Simulation summary

lithium cobalt phosphate (LiCoPO4) (Cc)
functional: r2SCAN+U
unit-cell volume: 346.9 Å³
number of atoms in the cell: 28

MgAgAs-type ScAuSn
functional: PET-MAD-S 1.6 (machine-learned potential)
conventional cell volume: 269.9 Å³
number of atoms in the cell: 12
volume per atom: 22.49 Å³

strontium zinc oxysulfide (SrZnOS) (P63mc)
functional: DFT (r2SCAN)
volume of the conventional unit cell (8 atoms): 153.4 Å³

InGaAl4As6 (C222)
functional: PET-MAD-S 1.6+D3(BJ) (machine-learned potential)
unit-cell volume: 561.2 Å³
number of atoms in the cell: 24